DFT results

DFT-HSE06 run on monoclinic IGZO (InGaZnO4) (P2/m), pair made of a Si atom occupying a Ga lattice site and a Sn atom occupying a Ga lattice site (Si_{Ga}–Sn_{Ga}), an ordered alloy (remark: shallow levels aren't counted) finished: most favorable charge state for all E_F from VBM to CBM = 2 e